DFT-r2SCAN gives CaV3O6 [P42/nmc, No. 137] a cell volume V of 411.6 Å³, a number of formula units Z of 4 and a volume per atom of 10.29 Å³.
DFT-r2SCAN predicts that GaBr2I [P63/mmc] has a unit cell volume of 327.3 Å³, a number of formula units Z of 2 and a volume per atom of 40.92 Å³.
DFT-PBEsol gives Ba3CaHf2S8 [P-3m1, No. 164] a unit cell volume of 401.2 Å³, a number of formula units Z of 1 and a volume per atom of 28.66 Å³.
DFT-r2SCAN predicts that Rb4WS5 [P21, No. 4] has a unit-cell volume of 723.0 Å³, a number of formula units Z of 2 and a volume per atom of 36.15 Å³.
DFT (LDA) gives Zr3Ti3Te4 [Amm2] a cell volume V (20 atoms) of 452.2 Å³.
r²SCAN+rVV10 gives HgZn6O7 [C2, No. 5] a conventional cell volume (28 atoms) of 345.2 Å³.
DFT-r2SCAN predicts that Ba3MgTe4 [P2/m] has a conventional cell volume (Z = 2) of 673.0 Å³.
r²SCAN-L predicts that Al5P2As2Bi [R3m, No. 160] has a unit cell volume (hexagonal axes) of 700.8 Å³, a number of atoms in the cell of 30 and a volume per atom of 23.36 Å³.
DFT-r2SCAN predicts that DyBi2O4I [P4/mmm] has a unit cell volume (8 atoms) of 147.8 Å³.
PET-OMat-S (machine-learned potential) predicts that Pt2PdGe [Fmmm, No. 69] has a conventional cell volume of 495.1 Å³ and a number of atoms in the cell of 32.
r²SCAN+rVV10 gives TlAuBr2Cl2 [C2/c, No. 15] a cell volume (Z = 4) of 686.6 Å³ and a volume per atom of 28.61 Å³.
DFT-r2SCAN gives Ba2UMnO6 [Fm-3m, No. 225] a volume of the unit cell of 604.0 Å³ and a number of atoms in the cell of 40.
rigid-ion Morse (force field) gives tetragonal strontium zirconate [I4/mcm, No. 140] a unit cell volume of 282.4 Å³, a number of formula units Z of 4 and a volume per atom of 14.12 Å³.
DFT-PBEsol gives Cs2UI6 [P-3m1, No. 164] a unit cell volume (Z = 1) of 401.5 Å³.
DFT-r2SCAN predicts that La3Gd3AuBi2 [P-62m] has a volume of the unit cell (9 atoms) of 288.7 Å³.
DFT-r2SCAN gives NbW2GeSi5 [Cm, No. 8] a unit cell volume (Z = 2) of 253.1 Å³.
TPSS predicts that V2NAs [P63/mmc, No. 194] has a volume of the conventional unit cell of 93.31 Å³, a number of atoms in the cell of 8 and a volume per atom of 11.66 Å³.
AM05 predicts that Heusler ZrNi2In has a unit cell volume (16 atoms) of 241.5 Å³.
CHGNet 0.3.0 (machine-learned potential) predicts that CoNb2O6 [P42/mnm] has a cell volume of 214.7 Å³ and a number of atoms in the cell of 18.
MACE-MPA-0 (machine-learned potential) gives rutile nickel fluoride a unit cell volume (6 atoms) of 68.01 Å³.
PET-OMat-S (machine-learned potential) predicts that InAl2P2As [P63mc] has a volume of the unit cell (12 atoms) of 281.8 Å³ and a volume per atom of 23.48 Å³.
DFT-r2SCAN gives LaLuH2O2S2 [Pm, No. 6] a volume of the conventional unit cell of 132.0 Å³ and a number of atoms in the cell of 8.
DFT-r2SCAN predicts that MgNiIn4 [I4/mcm, No. 140] has a unit cell volume (Z = 4) of 507.1 Å³.
DFT (LDA) predicts that CsCl-type YZn has a unit cell volume (Z = 1) of 41.87 Å³.
PET-OMat-S (machine-learned potential) predicts that NiZrF6 [Fm-3m, No. 225] has a unit cell volume (Z = 4) of 527.3 Å³.
r²SCAN+U gives MnV2O6 (manganese metavanadate) [C2/c, No. 15] a unit cell volume of 505.1 Å³ and a number of atoms in the cell of 36.
HSE12s predicts that Ag3SbTe4 [I-42m, No. 121] has a unit cell volume (Z = 2) of 538.0 Å³.
HSE06+D3 gives K2CuAuO2 [Imm2, No. 44] a unit-cell volume (24 atoms) of 473.5 Å³.
LDA+U gives Pb2HgSe2Te [Cm, No. 8] a cell volume V (Z = 2) of 341.9 Å³ and a volume per atom of 28.50 Å³.
DFT-r2SCAN gives Pt2SiP [Pmn21, No. 31] a unit-cell volume (Z = 2) of 130.8 Å³.
SevenNet-l3i5 (machine-learned potential) predicts that NiCoGe [P63/mmc, No. 194] has a cell volume V of 70.25 Å³ and a number of formula units Z of 2.
r²SCAN+rVV10 predicts that Cd2TeS [Cm] has a unit cell volume of 471.0 Å³ and a number of formula units Z of 4.